DFT results

| crystal | symmetry | method | result |
|---|---|---|---|
| O₆RbReTa | Cm, monoclinic | r2SCAN+rVV10 | unit cell volume (36 atoms) 547.2 Å³ |
| AlCu₆GaSr₄ | Fmm2, orthorhombic | PBEsol | unit-cell volume 1073 Å³; number of formula units Z 4; volume per atom 22.36 Å³ |